Computed values

GGA-PBEsol predicts that Ta2Ni2GeSi (Pmc21) has a volume of the conventional unit cell of 161.8 Å³ and a number of atoms in the cell of 12.
GFN1-xTB (tight binding) predicts that Si5Ge3 (P-43m) has a volume of the conventional unit cell of 182.6 Å³ and a number of formula units Z of 1.
PET-OMat-S (machine-learned potential) predicts that LiSi (lithium monosilicide) (Immm) has a volume of the conventional unit cell of 153.1 Å³ and a number of atoms in the cell of 8.
r²SCAN predicts that Ti3TaO (Pm-3m) has a volume of the conventional unit cell (5 atoms) of 72.00 Å³.